Task: estimate the SevenNet-0 (machine-learned potential) result for WRu [P-6m2].
Answer: cell volume 30.24 Å³ and number of atoms in the cell 2

Q: What does DFT-PBEsol give for HfZrO4 [P2_1/c]?
A: The conventional cell volume is 151.1 Å³, the number of atoms in the cell is 12 and the volume per atom is 12.59 Å³.

Q: What does DFT-PBEsol give for Ga3AlP2Sb2 [P3m1]?
A: The volume of the conventional unit cell (8 atoms) is 194.4 Å³.

Task: estimate the r²SCAN+rVV10 result for Cu3Sn [I4/mmm].
Answer: conventional cell volume 110.4 Å³ and number of formula units Z 2

Task: estimate the HSEsol result for CoSnCl5F [P1].
Answer: volume of the conventional unit cell 167.5 Å³ and number of formula units Z 1

Task: estimate the MACE-MPA-0 (machine-learned potential) result for Pt2B [P4/mmm].
Answer: volume of the unit cell (3 atoms) 39.20 Å³

Q: What does DFT-PBEsol give for Si5GeN8 [Pm]?
A: The volume of the unit cell is 150.8 Å³, the number of formula units Z is 1 and the volume per atom is 10.77 Å³.

Q: What does vdW-DF-cx give for cubic Rb2SnBr6?
A: The unit-cell volume (Z = 4) is 1206 Å³.

Task: estimate the optB86b-vdW result for D022 NbPd3 [I4/mmm].
Answer: conventional cell volume 121.9 Å³ and number of formula units Z 2

Q: What does MACE-MPA-0 (machine-learned potential) give for KZn4AsO3 [P-6m2]?
A: The unit cell volume is 155.3 Å³ and the number of formula units Z is 1.

Task: estimate the DFT-HSE06 result for ScIr2Al [Fm-3m].
Answer: volume of the unit cell 237.4 Å³ and number of formula units Z 4

Task: estimate the DFT-r2SCAN result for RhSbSe [P2_13].
Answer: cell volume (12 atoms) 241.3 Å³

Task: estimate the EAM (force field) result for ZrAuCu [P-6m2].
Answer: unit cell volume (3 atoms) 53.17 Å³

Task: estimate the DFT-PBE result for delta3-MoN.
Answer: unit cell volume 161.7 Å³, number of formula units Z 8 and volume per atom 10.10 Å³

Task: estimate the DFT-r2SCAN result for CaZrPd4P4 [C2/m].
Answer: unit cell volume 321.2 Å³ and number of atoms in the cell 20

Q: What does r²SCAN+U give for Fr2BiCu3F11 [Cm]?
A: The volume of the conventional unit cell (34 atoms) is 579.4 Å³.

Q: What does DFT-PBEsol give for Co2Pt2Ni4Si3Ge [I4mm]?
A: The conventional cell volume is 288.0 Å³ and the number of formula units Z is 2.

Task: estimate the rVV10 result for TeOBr2I2 [C2/m].
Answer: unit cell volume (12 atoms) 373.4 Å³ and volume per atom 31.11 Å³

Task: estimate the DFT-r2SCAN result for NaAgTe [P4/nmm].
Answer: unit cell volume 153.2 Å³ and number of atoms in the cell 6

Q: What does DFT-r2SCAN give for Y2MgNi4Ga3 [P-4m2]?
A: The unit cell volume is 164.5 Å³, the number of atoms in the cell is 10 and the volume per atom is 16.45 Å³.

Q: What does DFT-r2SCAN give for rock-salt PbTe?
A: The volume of the conventional unit cell (Z = 4) is 277.4 Å³ and the volume per atom is 34.68 Å³.

Task: estimate the r²SCAN+D3(BJ) result for CsBrF2 [R-3m].
Answer: volume of the conventional unit cell (hexagonal axes) 275.6 Å³ and number of atoms in the cell 12

Task: estimate the DFT-r2SCAN result for Cs2PdCuCl6 [I4/mmm].
Answer: unit-cell volume 513.5 Å³ and number of atoms in the cell 20

Q: What does DFT-r2SCAN give for CoCrF6 [R-3] (remark: not the ground state)?
A: The conventional cell volume (hexagonal axes, Z = 3) is 282.8 Å³.

Q: What does rigid-ion Morse (force field) give for Mg2TiZrO6 [R3]?
A: The unit cell volume (hexagonal axes) is 337.1 Å³ and the number of formula units Z is 3.

Q: What does SevenNet-l3i5 (machine-learned potential) give for PdPtCo2O4 [C2/m]?
A: The volume of the conventional unit cell is 173.0 Å³ and the number of atoms in the cell is 16.

Task: estimate the r²SCAN+rVV10 result for BeZnSi2As4 [I-4].
Answer: unit cell volume 320.0 Å³ and number of formula units Z 2

Task: estimate the DFT-r2SCAN result for CrFe5Al4 [P4/mmm].
Answer: unit-cell volume (10 atoms) 122.6 Å³

Q: What does revPBE+D3(BJ) give for GaB3N3Sb [Pmm2]?
A: The unit cell volume is 99.31 Å³ and the number of atoms in the cell is 8.

Q: What does DFT-r2SCAN give for Rh3Sn4 [R-3m]?
A: The cell volume (hexagonal axes, Z = 3) is 397.4 Å³.

Task: estimate the TM result for Cd2CoPtN [P4/mmm].
Answer: cell volume V 74.60 Å³ and number of atoms in the cell 5

Task: estimate the MACE-MPA-0 (machine-learned potential) result for Sr2Sn [Pnma].
Answer: cell volume V 453.8 Å³ and number of atoms in the cell 12